DFT-r2SCAN predicts that Mg4Zr3 (R-3m) has a cell volume (hexagonal axes, 21 atoms) of 484.1 Å³.
DFT-r2SCAN gives ReB4 (P63/mmc) a cell volume (10 atoms) of 80.00 Å³.
DFT-r2SCAN predicts that KFeO2 (Pbca) has a cell volume (64 atoms) of 986.9 Å³.
DFT-r2SCAN gives RaPuO4(OH)·H2O (P-1, No. 2) a cell volume of 297.7 Å³ and a number of formula units Z of 2.
PET-OMAD-S (machine-learned potential) gives PtPdSi2 (Pmc21, No. 26) a cell volume of 117.7 Å³ and a number of atoms in the cell of 8.
DFT (LDA) gives CdMnTe2 (P-3m1, No. 164) a cell volume of 95.78 Å³, a number of atoms in the cell of 4 and a volume per atom of 23.94 Å³.
rev-vdW-DF2 predicts that rhombohedral CsGeI3 has a cell volume (hexagonal axes) of 633.6 Å³, a number of atoms in the cell of 15 and a volume per atom of 42.24 Å³.
r²SCAN+rVV10 predicts that Ba3Ag2S4 (C2/m, No. 12) has a cell volume (18 atoms) of 471.8 Å³.